Calculated properties

Task: estimate the DFT-r2SCAN result for Zr<sub>6</sub>CuAg in I4/mmm, no. 139.
Answer: number of 4d electrons per zirconium atom in filled states 3.1, DOS-weighted average of E − E<sub>F</sub> over occupied Zr 4d states -1.50 eV, number of 3d electrons per copper atom in filled states 9.7, DOS-weighted average of E − E<sub>F</sub> over occupied Cu 3d states -3.22 eV, number of 4d electrons per silver atom in filled states 9.7 and DOS-weighted average of E − E<sub>F</sub> over occupied Ag 4d states -5.69 eV

Task: estimate the DFT-r2SCAN result for Ag<sub>5</sub>BiSe<sub>5</sub> in C2/m, no. 12.
Answer: number of 4d electrons per silver atom in filled states 9.8, DOS-weighted average of E − E<sub>F</sub> over occupied Ag 4d states -3.90 eV, number of 6s electrons per bismuth atom in filled states 1.9, DOS-weighted average of E − E<sub>F</sub> over occupied Bi 6s states -10.72 eV, number of 6p electrons per bismuth atom in filled states 2.3 and number of 4p electrons per selenium atom in filled states 4.7

Q: What does DFT-r2SCAN give for Zr2RhGa2 in C2/m?
A: The number of 4p electrons per gallium atom in filled states is 2.4 and the DOS-weighted average of E − E<sub>F</sub> over occupied Ga 4p states is -2.60 eV.

Q: What does DFT-r2SCAN give for Fe<sub>2</sub>Pd<sub>3</sub>Pt<sub>2</sub> in C2/m, no. 12?
A: The number of 3d electrons per iron atom in filled states is 6.4, the DOS-weighted average of E − E<sub>F</sub> over occupied Fe 3d states is -3.89 eV, the number of 4d electrons per palladium atom in filled states is 9.3, the DOS-weighted average of E − E<sub>F</sub> over occupied Pd 4d states is -3.05 eV, the number of 5d electrons per platinum atom in filled states is 9.1 and the DOS-weighted average of E − E<sub>F</sub> over occupied Pt 5d states is -3.37 eV.